DFT results

* Ca4Ti3VN8 (space group P4mm): DFT (r2SCAN) cell volume per atom 13 Å3/atom
* LiInF4 (space group Pbcn): hybrid DFT (HSE06) ΔE_f -2.8 eV atom⁻¹
* Bi3CuS5 (space group C2/m): DFT (r2SCAN) elastic modulus c11 45.5 GPa, elastic modulus c12 22.2 GPa, elastic modulus c13 37.9 GPa, elastic modulus c22 81.4 GPa, elastic modulus c23 27.2 GPa, elastic modulus c33 92.4 GPa
* K2Ag2Au (space group Immm): DFT (r2SCAN) Ag–Ag nearest-neighbor distance 2.76 Å, minimum silver–gold bond distance d_min 2.83 Å, minimum potassium–gold bond distance d_min 3.43 Å
* LiAlC4N4 (space group P-43m): hybrid DFT (HSE06) wavenumber of the lowest-lying optical phonon at the Brillouin zone centre (negative if imaginary) 60.07 1/cm
* Cd5S3SeTe (space group R3m): SevenNet-l3i5 (machine-learned potential) B_0 64 GPa
* CaPtGa(11-20) surface (space group P-6m2), 8.6 Å thick layer: hybrid DFT (HSE06) electronic DOS in a window of about ±0.2 eV centered on the Fermi energy 0.477 states/eV per atom
* La5Ru2Ga (space group I4/mcm): DFT (r2SCAN) optical absorption per unit volume of a small spherical particle in water between 400 and 700 nm 14 μm²/μm³, optical absorption per unit volume of a small spherical particle in water between 700 and 1350 nm 3.7 μm²/μm³
* GaAlO2 (space group R-3m), temperature: 600 K: DFT (r2SCAN) (remark: These force constants put the top of the spectrum at 736 cm⁻¹, where frozen waves give 822, so the fit is doubtful) 50% thermal conductivity accumulation frequency 220 1/cm, 90% thermal conductivity accumulation frequency 468 1/cm
* La2Ni4GeAs3 (space group P-4m2): DFT (r2SCAN) As 4p projected DOS at the Fermi level (states/eV per As atom) 0.33
* AgPuMo2O8 (space group I-4): DFT (r2SCAN) absolute value of the spin moment μ_S at the Pu site (SOC included) 4.24 Bohr magnetons, total spin magnetization with SOC 4.87 μB per formula unit
* Rb2AcPuS4 (space group P2/m): r²SCAN+rVV10 m*_DOS (electrons) 5.5 m₀, effective density of states for electrons at T = 300 K 3.2e+20 per cm³, energy separation to the next conduction band of the same spin 0.15 eV, absolute energy difference between the majority- and minority-spin conduction band edges 0.88 eV, effective mass of holes 4.9 m₀, m*_DOS,h 2.9 m₀
* Na2Cd3(P2O7)2 (space group P-1), p-type conduction: HSE06 with spin–orbit coupling (remark: The holes are so heavy that they may hop rather than move in bands, which the calculation assumes) Seebeck coefficient S at T = 900 K and doping concentration 1e+18 cm⁻³ 822 uV/K, Seebeck coefficient S at T = 900 K and doping concentration 1e+19 cm⁻³ 623 uV/K, Seebeck coefficient S at T = 900 K and doping concentration 1e+20 cm⁻³ 425 uV/K, Seebeck coefficient S at T = 900 K and doping concentration 1e+21 cm⁻³ 229 uV/K
* InAsSe3 (space group Cmc2_1), H(i), in the growth limit that most favours this defect: r²SCAN+rVV10 with HSE06 band edges midgap formation energy 1.23 eV
* C13H16N2O4 (space group P-1): r²SCAN+rVV10 number of 2p electrons per carbon atom in filled states 2.7, band center ε_2p − E_VBM of occupied C states -5.01 eV, number of 1s electrons per hydrogen atom in filled states 0.6, band center ε_1s − E_VBM of occupied H states -5.80 eV, number of 2p electrons per oxygen atom in filled states 4.8, band center ε_2p − E_VBM of occupied O states -4.08 eV
* Ca2Th2N3 (space group R-3m), spin-orbit: if heavy: the Boltzmann equation for a metal (r²SCAN, scaled by Ziman's formula, with PBEsol's spin-orbit correction) Ziman resistivity ρ_e-ph at T = 77 K (r²SCAN plus SOC correction, if any) 4.15 μΩ·cm